First-principles data

CeOs4P12 in Im-3, at 600 K
functional: r2SCAN meta-GGA
lattice thermal conductivity: 8.7 W/(m K)
isotopically pure lattice thermal conductivity: 8.7 W/(m K)
lattice thermal conductivity in 100 nm grains: 4.9 W/(m K)
lattice thermal diffusivity: 3.4 mm²/s
isochoric heat capacity: 2.54 MJ/(m³ K)
heat capacity weighted anharmonic linewidth percent of frequency: 0.85

Mg₃Ni₅O₈ (magnesium nickel oxide) in No. 166, 600 K
functional: r2SCAN+U
lattice thermal conductivity (a): 9.9 W/(m K)
lattice thermal conductivity (b): 9.9 W/(m K)
lattice thermal conductivity (c): 9.8 W/(m K)